Calculated properties

Task: estimate the DFT-r2SCAN result for ZrSc$_{2}$Na$_{3}$S$_{6}$ (space group C2/m, no. 12).
Answer: energy above the hull (EAH) 17 meV/atom, atomisation energy per atom 4.81 eV atom⁻¹, density of states at the Fermi level 0.37 per eV per atom, bare electronic specific heat coefficient γ 10.3 mJ/(mol K²) and mass density 3.06 g/cc

Q: What does DFT-r2SCAN give for SnInLa$_{6}$ (space group P4/mmm, no. 123)?
A: The energy above the hull (EAH) is 0.0 meV/atom, the atomisation energy per atom is 4.13 eV atom⁻¹, the density of states at the Fermi level is 1.11 per eV per atom, the bare electronic specific heat coefficient γ is 20.96 mJ/(mol K²), the mass density is 6.81 g/cc and the SOC-corrected formation energy is -0.473 eV atom⁻¹.

Q: What does DFT-r2SCAN give for LaPd2Si (space group Cmcm)?
A: The energy above the hull (EAH) is 0.0 meV/atom, the atomisation energy per atom is 5.15 eV atom⁻¹, the density of states at the Fermi level is 0.54 per eV per atom, the bare electronic specific heat coefficient γ is 5.08 mJ/(mol K²) and the mass density is 7.88 g/cc.

Q: What does PBEsol+DMFT give for TaFeCoSi (space group F-43m)?
A: The γ is 27.960 mJ/(mol K²).

Q: What does DFT-r2SCAN give for Ti5In (space group P-62m)?
A: The energy above the hull (EAH) is 53 meV/atom, the atomisation energy per atom is 4.38 eV atom⁻¹, the density of states at the Fermi level is 0.75 per eV per atom, the bare electronic specific heat coefficient γ is 10.56 mJ/(mol K²) and the mass density is 5.47 g/cc.

Task: estimate the DFT-r2SCAN result for Ga$_{2}$Co$_{3}$Fe (space group P4/mmm, no. 123).
Answer: energy above the hull (EAH) 25 meV/atom, atomisation energy per atom 4.29 eV atom⁻¹, density of states at the Fermi level 0.34 per eV per atom, bare electronic specific heat coefficient γ 4.74 mJ/(mol K²) and mass density 8.85 g/cc

Task: estimate the PBEsol+DMFT result for NbTaZr$_{2}$Ge$_{2}$ (space group Immm, no. 71).
Answer: γ 6.876 mJ/(mol K²)

Q: What does DFT-r2SCAN give for MgAgSn2 (space group P4/mmm)?
A: The energy above the hull (EAH) is 149 meV/atom, the atomisation energy per atom is 2.74 eV atom⁻¹, the density of states at the Fermi level is 0.33 per eV per atom, the bare electronic specific heat coefficient γ is 3.12 mJ/(mol K²), the mass density is 6.83 g/cc and the SOC-corrected formation energy is 0.037 eV atom⁻¹.

Task: estimate the DFT-r2SCAN result for Pt2ZrIn (space group P63/mmc).
Answer: energy above the hull (EAH) 10 meV/atom, atomisation energy per atom 5.82 eV atom⁻¹, density of states at the Fermi level 0.52 per eV per atom, bare electronic specific heat coefficient γ 4.92 mJ/(mol K²), mass density 13.21 g/cc and SOC-corrected formation energy -0.940 eV atom⁻¹

Q: What does DFT-r2SCAN give for lithium hydrogen selenite (LiHSeO$_{3}$) (space group P2$_{1}$2$_{1}$2$_{1}$, no. 19)?
A: The lattice vibrational entropy at 50 K is 13.2 J/(mol K), the lattice vibrational entropy at 100 K is 36.0 J/(mol K), the lattice vibrational entropy at 200 K is 76.8 J/(mol K), the lattice vibrational entropy at 298 K is 111.0 J/(mol K), the lattice vibrational entropy at 600 K is 189.6 J/(mol K) and the lattice vibrational entropy at 1000 K is 256.2 J/(mol K).

Q: What does r2SCAN+rVV10 give for CaBa$_{2}$Te$_{3}$ (space group P-3m1, no. 164)?
A: The heat capacity C$_{v}$ at 50 K is 85.2 J/(mol K), the heat capacity C$_{v}$ at 100 K is 126.6 J/(mol K), the heat capacity C$_{v}$ at 200 K is 143.4 J/(mol K), the heat capacity C$_{v}$ at 298 K is 147.0 J/(mol K), the heat capacity C$_{v}$ at 600 K is 148.8 J/(mol K) and the heat capacity C$_{v}$ at 1000 K is 149.4 J/(mol K).

Task: estimate the PBEsol+DMFT result for VTiSnN$_{4}$ (space group Cmc2$_{1}$, no. 36).
Answer: γ 9.044 mJ/(mol K²)